Computed values

crystal	space group	case	functional	phonon frequency at 50% of cumulative κ_lat (grain size 100 nm) [cm⁻¹]	phonon frequency at 90% of cumulative κ_lat (grain size 100 nm) [cm⁻¹]
Co3InSnS2	R-3m	at 600 K	r²SCAN	110	236
tetragonal spinel TiMn₂O₄	-	at a temperature of 600 K	r²SCAN+U	61	143